Computed values

r2SCAN+rVV10 gives YbBrF (space group P4/nmm) a formation energy of -3.2 eV atom⁻¹.